Computed values

When B3 AlSb (110) with a tetragonal NiF2 (110) overlayer is calculated with r2SCAN+rVV10 with HSE06 band edges, the valence offset (film less substrate) is -3.74 eV and the conduction offset (film less substrate) is 0.69 eV.

When YNiAl (#189) is calculated with DFT (r2SCAN), the resistivity at 300 K is 39.0 μΩ cm.